Computed values

When Ca₂AgNiN₂ (space group Pmmm) is calculated with r2SCAN, the electronic DOS at the Fermi energy is 0.21 per eV per atom. When Tl₃IBr₄ (space group Pmmn) is calculated with r2SCAN+rVV10, the Vzz at the I nucleus is 157 ×10²¹ V/m², the iodine electric field gradient (EFG) asymmetry parameter is 0.05, the abs(CQ) for I is 2619 MHz and the highest zero-field quadrupole resonance frequency of the I nuclei is 785 MHz. When Mg₂Nb₂S₇ (space group C2/m) is calculated with PET-OMat-S (machine-learned potential), the heat of formation is -0.90 eV/atom. When Ca₃Ru₄Si₄ (space group I-43m) is calculated with r2SCAN, the Ru 4d electron count per atom (filled states) is 7.7, the mean energy of the filled ruthenium 4d states measured from the Fermi level is -2.51 eV, the Si 3p electron count per atom (filled states) is 3.0 and the mean energy of the filled silicon 3p states measured from the Fermi level is -3.16 eV. When amorphous (Al₂O₃)₀.₃₇₉(GeO₂)₀.₅₅₂(SiO₂)₀.₀₆₉ is calculated with r2SCAN (remark: a learned potential made the glass), the total dielectric constant (electronic + ionic) is 8.856. When La3Cu8Zn (space group P3m1) is calculated with r2SCAN, the width of the hyperbolic region is 0.00 eV and the absorptive part ε2 of the interband dielectric function averaged from 800 to 2500 nm is 52. We ran r2SCAN on Co2AgAl2 (space group Cm) and found that its calculated electronic band gap is 0.00 eV. When KPuI4 (space group Cmc21) is calculated with r2SCAN+U, the magnitude of the Pu spin magnetic moment with spin-orbit coupling is 4.74 Bohr magnetons. We ran r2SCAN+rVV10 on C₂₂H₁₂Br₄FeO₂S₁₆ (space group P1) and found that its transport spin polarisation is 2 %. We ran r2SCAN+U on the (010) surface of monoclinic manganese metavanadate (top layer MnV₂O₆, then MnV₂O₆) and found that its surface energy per unit area is 0.92 J/m². When Cs₃La₂ErTe₆ (space group C2/m) is calculated with r2SCAN+rVV10 (remark: 4f levels left out), the calculated electronic band gap is 1.78 eV. We ran r2SCAN on CsSr2PaO5 (space group Immm) and found that its abs(CQ) for Sr is 49.0 MHz, its highest zero-field quadrupole resonance frequency of the Sr nuclei is 8.16 MHz, its Vzz at the Pa nucleus is -33.0 ×10²¹ V/m² and its protactinium electric field gradient (EFG) asymmetry parameter is 0.81. We ran r2SCAN on Ba₂MgOsO₆ (space group Fm-3m) and found that its DOS at EF with SOC is 0.46 per eV per atom. We ran SevenNet-l3i5 (machine-learned potential) on CaCu (space group Cmcm) (on the lattice of CaAu) and found that its lowest Γ-point phonon frequency excluding acoustic modes (imaginary reported as negative) is 97.32 1/cm. We ran WC on Ra₃SrSe₄ (space group Cmmm) (at the lattice parameters of Ra₃SrS₄) and found that its calculated lowest direct bandgap is 1.780 eV. We ran r2SCAN on Sr₃Pd₂Ag₉ (space group Immm) and found that its ε2^inter(3 eV) is 6.6 and its ε2^inter(5 eV) is 3.4. We ran r2SCAN on Sc₆Al₂CO (space group Fm-3m) and found that its lattice constant a is 8.869 angstrom, its D_calc is 3.349 g cm⁻³ and its average nearest-neighbour interatomic distance is 2.396 angstrom. We ran PBEsol on Zr₂Ni₂GeSb (space group I-42d) and found that its heat of formation is -0.76 eV/atom. We ran r2SCAN on LaDy3S6 (space group P21/m) (remark: 4f levels left out) and found that its ΔE_hull is 0.0 meV per atom and its D_calc is 5.67 g cm⁻³. We ran r2SCAN on Zr₃TaSi₂ (space group Fmm2) (remark: metallic, and in good metals electrons carry most of the heat) and found that its K/G is 1.39, its speed of longitudinal sound waves is 6.23 km s⁻¹, its shear wave velocity is 3.78 km s⁻¹, its mean sound velocity vm is 4.17 km s⁻¹, its θD is 471 K and its lower limit of lattice thermal conductivity is 1.1 W/(m·K). When HfNb₂TiO₈ (space group Cmm2) is calculated with MACE-MPA-0 (machine-learned potential), the bulk modulus B is 196 GPa. When NH4MnBr3 (space group P63) is calculated with r2SCAN+U+rVV10, the electron DOS mass mde is 0.67 m_e, the effective density of states for electrons at T = 300 K is 1.4e+19 per cm³, the CB1–CB2 separation within the CBM spin channel is 0.09 eV, the effective mass of holes is 4.1 m_e, the hole DOS mass mdh is 7.0 m_e and the valence-band effective DOS at 300 K is 4.6e+20 per cm³. When SnO (stannous oxide) (space group Pmn2₁) is calculated with r2SCAN, the rms deviation of oxygen atoms from their equilibrium positions along one axis at 0 K is 6.2 pm, the rms deviation of oxygen atoms from their equilibrium positions along one axis at 300 K is 12.7 pm, the rms deviation of tin atoms from their equilibrium positions along one axis at 0 K is 4.1 pm and the rms deviation of tin atoms from their equilibrium positions along one axis at 300 K is 11.9 pm. When MgAu₂ZnAl (space group P3m1) is calculated with r2SCAN, the Au 5d electron count per atom (filled states) is 9.7, the mean energy of the filled gold 5d states measured from the Fermi level is -5.47 eV, the Zn 3d electron count per atom (filled states) is 10, the mean energy of the filled zinc 3d states measured from the Fermi level is -7.50 eV, the Al 3p electron count per atom (filled states) is 2.8 and the mean energy of the filled aluminum 3p states measured from the Fermi level is -3.40 eV.